First-principles data

Within r2SCAN, Pt4Ag7 in Cm is found to have a DOS at E_F of 0.38 per eV per atom.
LiTl in Pm-3m was studied in r2SCAN, where its DOS at E_F equals 0.33 per eV per atom.